First-principles data

Calculations on cubic Cu3Cd3P4 in P-43m with PET-OMAD-S (machine-learned potential) yield a volume of the unit cell of 182.2 Å³, a number of formula units Z of 1 and a volume per atom of 18.22 Å³.

Calculations on monoclinic ordered Hg0.5Mg0.5S0.25Se0.75 in Cm with r²SCAN yield a volume of the unit cell (16 atoms) of 432.4 Å³.

Calculations on MgPd5P in P4/mmm with LAK yield a volume of the unit cell of 112.4 Å³, a number of atoms in the cell of 7 and a volume per atom of 16.06 Å³.

With optB86b-vdW, we obtain for monoclinic GeSe in Pm a volume of the unit cell of 93.60 Å³ and a number of formula units Z of 2.

Calculations on chalcopyrite CuBS2 with PET-MAD-S 1.6 (machine-learned potential) yield a volume of the unit cell (16 atoms) of 225.7 Å³ and a volume per atom of 14.11 Å³.

With r2SCAN+rVV10, we obtain for PbMgSi2Se6 in Fdd2 a volume of the unit cell (80 atoms) of 2162 Å³ and a volume per atom of 27.02 Å³.

With HSE06+D3, we obtain for Al3In2GaSe6 in Cm a volume of the unit cell of 643.6 Å³ and a number of atoms in the cell of 24.

With PET-MAD-S 1.6 (machine-learned potential), we obtain for Pb2Pd3Ga in R-3m a volume of the unit cell (hexagonal axes, Z = 3) of 341.0 Å³.

Calculations on monoclinic ordered Ta0.75Nb0.25C in P2/m with PBE yield a volume of the unit cell (8 atoms) of 89.92 Å³ and a volume per atom of 11.24 Å³.

With r2SCAN+rVV10, we obtain for Au2Se in P4/nmm a volume of the unit cell of 143.9 Å³, a number of formula units Z of 2 and a volume per atom of 23.99 Å³.

With PBEsol, we obtain for hcp Co in P63/mmc a volume of the unit cell of 20.67 Å³ and a number of atoms in the cell of 2.

With optPBE-vdW, we obtain for orthorhombic CuAg4 in Immm a volume of the unit cell of 169.3 Å³, a number of formula units Z of 2 and a volume per atom of 16.93 Å³.

Calculations on trigonal HgZn5S3Se3 in P3m1 with PBEsol+D3 yield a volume of the unit cell (Z = 1) of 259.3 Å³.

With PBE+D3(BJ), we obtain for trigonal Bi5SbTe6 in P3m1 a volume of the unit cell (Z = 1) of 398.4 Å³ and a volume per atom of 33.20 Å³.

Calculations on tetragonal CoSnGe in P4/nmm with r²SCAN yield a volume of the unit cell (Z = 2) of 102.1 Å³.

With PBEsol, we obtain for Ti6O in P-31m a volume of the unit cell of 103.6 Å³, a number of formula units Z of 1 and a volume per atom of 14.80 Å³.

With SevenNet-0 (machine-learned potential), we obtain for monoclinic Hf2Ti3TaN6 in Cm a volume of the unit cell (24 atoms) of 253.6 Å³.

With r2SCAN+rVV10, we obtain for orthorhombic YPoSe in Cmcm a volume of the unit cell (Z = 4) of 385.9 Å³.

Calculations on tetragonal Fe7Co4Ni3 in P4/mmm with MEAM (force field) yield a volume of the unit cell (Z = 1) of 162.1 Å³ and a volume per atom of 11.58 Å³.

Calculations on PtCuAl in P3m1 with EAM (force field) (remark: doubtful: it relaxed to a cell whose proportions differ from the given one's by over 8%) yield a volume of the unit cell of 41.97 Å³, a number of atoms in the cell of 3 and a volume per atom of 13.99 Å³.

With r²SCAN, we obtain for trigonal ScAl2F9 in P-3m1 a volume of the unit cell (Z = 1) of 157.1 Å³.

With r2SCAN+U, we obtain for monoclinic SrCo3(P2O7)2 in P2_1/c a volume of the unit cell (Z = 2) of 511.7 Å³.

Calculations on monoclinic Ba2LaNbO6 in C2/m with PET-MAD-S 1.6 (machine-learned potential) yield a volume of the unit cell of 323.2 Å³ and a number of atoms in the cell of 20.

With r²SCAN, we obtain for tetragonal Np2Rh2Sn in P4/mbm a volume of the unit cell (Z = 2) of 210.9 Å³.